Calculated properties

tetragonal Ti₂VC₃ (No. 139) / PBEsol+DMFT / electronic heat capacity coefficient γ 5.652 mJ/(mol K²)
monoclinic La₃YNi₂TiSnO₁₂ (No. 11) / a learned potential, harmonic, on a structure that the potential relaxed and DFT didn't / ratio of the lowest phonon gap's upper edge to its lower (1 if there is no gap) by a learned potential 1 / zero-point energy by a learned potential 60.6 meV per atom / vibrational entropy at 298 K by a learned potential 418 J/(mol K)
orthorhombic TiTa₆Nb (No. 38) / DFT (r2SCAN) / energy above hull 38 meV/atom / cohesive energy 7.33 eV/atom / states at Fermi level 1.39 per eV per atom / unenhanced Sommerfeld coefficient 26.16 mJ/(mol K²) / density 14.19 g/cm³ / formation energy with spin-orbit coupling 0.026 eV/atom
Ti2Zr2O (P4/mmm) / PBEsol+DMFT / electronic heat capacity coefficient γ 16.125 mJ/(mol K²)
orthorhombic CaAu₂Al₄ (No. 62) / DFT (r2SCAN) / energy above hull 22 meV/atom / cohesive energy 3.88 eV/atom / states at Fermi level 0.27 per eV per atom / unenhanced Sommerfeld coefficient 4.55 mJ/(mol K²) / density 6.96 g/cm³ / formation energy with spin-orbit coupling -0.581 eV/atom
orthorhombic Y₂ScSbO₇ (No. 74) / DFT (r2SCAN) / isochoric heat capacity (50 K) 29 J/(mol K) / isochoric heat capacity (100 K) 85 J/(mol K) / isochoric heat capacity (200 K) 167 J/(mol K) / isochoric heat capacity (298 K) 210 J/(mol K) / isochoric heat capacity (600 K) 254 J/(mol K) / isochoric heat capacity (1000 K) 267 J/(mol K)
orthorhombic Ti₆WCo₅ (No. 71) / DFT (r2SCAN) / energy above hull 34 meV/atom / cohesive energy 5.29 eV/atom / states at Fermi level 0.50 per eV per atom / unenhanced Sommerfeld coefficient 14.0 mJ/(mol K²) / density 7.70 g/cm³ / formation energy with spin-orbit coupling -0.311 eV/atom
trigonal Y₂Pd₃PtIn₂ (No. 156) / DFT (r2SCAN) / energy above hull 4 meV/atom / cohesive energy 4.81 eV/atom / states at Fermi level 0.58 per eV per atom / unenhanced Sommerfeld coefficient 10.88 mJ/(mol K²) / density 9.47 g/cm³ / formation energy with spin-orbit coupling -0.927 eV/atom